DFT results

Formula & Symmetry & Functional & Result \\
\hline
CuCd$_{2}$AlS$_{4}$ & Cm, No. 8 & r2SCAN, harmonic, at constant volume & molar heat capacity at constant volume at 298 K (harmonic, r²SCAN) 180.0 J/(mol K) \\
Heusler Au$_{2}$MnIn & - & r²SCAN & E_above_hull 67 meV per atom; cohesive energy E$_{c}$ 3.37 eV per atom; DOS at the Fermi level 0.36 per eV per atom; γ$_{bare}$ 3.40 mJ/(mol K²); ρ$_{calc}$ 13 g/cm^3; E$_{form}$ (SOC) -0.261 eV per atom \\